First-principles data

compound & space group & case & theory & result \\
\hline
RuRhPtAl$_3$ & Amm2, orthorhombic & +1.5% (001) biaxial strain & vdW-DF-cx & electronic density of states near the Fermi level (within about 0.2 eV) 0.232 states/eV per atom \\
ScTiAu2 & P4/mmm & - & rev-vdW-DF2+SOC & electronic density of states near the Fermi level (within about 0.2 eV) 1.048 states/eV per atom; maximum site-projected spin moment 0.820 μ_B; magnitude of the largest atomic orbital magnetic moment 0.052 μ_B \\